Computed values

Within r²SCAN, MgRh2Zn2 [P4/mbm, #127] is found to have a real part of the dielectric constant at a wavelength of 633 nm of -3.5 and an ε2 at 633 nm of 17.
Rh2MoO6 [P42/mnm] was studied in r²SCAN, where its real part of the dielectric constant at a wavelength of 633 nm equals 3.2 and its ε2 at 633 nm equals 18.
Sc4Pd5Pt4 [I4/m, #87] was studied in r²SCAN, where its real part of the dielectric constant at a wavelength of 633 nm equals 3.1 and its ε2 at 633 nm equals 23.
Sc3AsP2 [Pnma, #62] was studied in r²SCAN, where its real part of the dielectric constant at a wavelength of 633 nm equals 8.2 and its ε2 at 633 nm equals 14.
Hf4SnGeN2 [P-6m2, #187] was studied in r²SCAN, where its real part of the dielectric constant at a wavelength of 633 nm equals -0.23 and its ε2 at 633 nm equals 16.
CaAuZn [Pnma, #62] was studied in r²SCAN, where its real part of the dielectric constant at a wavelength of 633 nm equals -3.1 and its ε2 at 633 nm equals 14.
Ca4YZn5 [P4/mmm, #123] was studied in r²SCAN, where its real part of the dielectric constant at a wavelength of 633 nm equals -3.0 and its ε2 at 633 nm equals 8.5.
Within r²SCAN, ScCoC2 [P4/nmm] is found to have a real part of the dielectric constant at a wavelength of 633 nm of -0.86 and an ε2 at 633 nm of 19.